DFT results

- Li2BeO2 (P-3m1): HSE06 calculated band gap 7.17 eV
- Ir3Cu (P-6m2): PBEsol lowest zone-center optical phonon frequency (negative if imaginary) 77.14 cm^-1, phonon-limited in-plane resistivity ρ_ab at 300 K 12.64 μΩ-cm, c-axis electron-phonon resistivity at 300 K 20.28 μΩ-cm, λ_e-ph 0.468, mean free path of electrons at 300 K 4.219 nm
- Cs2Te (P6_3/mmc): HSE06 calculated band gap 2.45 eV; vs experiment: Cs2Te (Pnma): band gap = 3.3 eV
- Ti36Al20N21 (P3m1): r2SCAN intermediate plasma frequency ω_p normalized to the smallest ω_p 12.7
- CsI2O5F (Cm): r²SCAN+rVV10 formation enthalpy -0.89 eV/atom
- SrIn2Ga2 (I4/mmm): r2SCAN net spin moment 0.00 Bohr magnetons per atom
- AuSe6Br2 (P-1): rev-vdW-DF2 formation enthalpy -0.03 eV/atom
- Mo2Se3S (P3m1): r²SCAN+rVV10 volume per atom 20.0 Å^3/atom
- IrPd2Ni5Si8 (Pm): PBE density of states within about 0.4 eV of the Fermi energy 0.307 states/eV per atom
- AlBN2 (P3m1), (0001) in-plane biaxial strain of +2%, no out-of-plane cell relaxation: PBEsol (remark: doubtful) CBM effective mass 0.50 m_0
- SrMg2Al2N4 (Cm): HSE06 calculated smallest valence-to-conduction band separation at the same k-point 3.81 eV
- CoI2 (C2): r²SCAN+U calculated smallest valence-to-conduction band separation at the same k-point 2.48 eV
- Mg3Ag12Cd3Al2 (R32): PBEsol density ρ 8.32 g/cc, electronic density of states at the Fermi level N(E_F) 0.24 per eV per atom
- KSr3UO6 (R-3c): r2SCAN volume per atom 16.6 Å^3/atom
- nisbite (NiSb2): r²SCAN, from the optical spectrum ω_p,intra 4.90 eV
- NaSrAs (P-62m): r²SCAN, of the electrons alone, at long wavelengths birefringence magnitude 0.008, refr. index 2.698